DFT results

GdSiO₃(OH) (space group P2₁/c, monoclinic)
functional: DFT-r2SCAN
electron density of states mass: 49 m_e
effective density of conduction states at 300 K: 8.7e+21 per cm³
distance to the next conduction band of its spin: 0.00 eV
hole mass: 2.5 m_e
hole density of states mass: 6.1 m_e
effective density of valence states at 300 K: 3.8e+20 per cm³